[r²SCAN+U] RbCa₂CeCl₈ [#10]: conventional cell volume = 379.0 Å³, number of formula units Z = 1